Simulation summary

PBE gives K3B6O10Br (R3m) a unit cell volume (hexagonal axes) of 817.8 Å³ and a number of formula units Z of 3.
PET-OMAD-S (machine-learned potential) predicts that AuCu (Pm-3m) has a unit cell volume (2 atoms) of 28.30 Å³.
r2SCAN predicts that Pt8Mn (I4/mmm) has a unit cell volume (Z = 2) of 272.5 Å³.
r2SCAN gives CrMo2B2 (P4/mbm) a unit cell volume of 105.8 Å³ and a number of formula units Z of 2.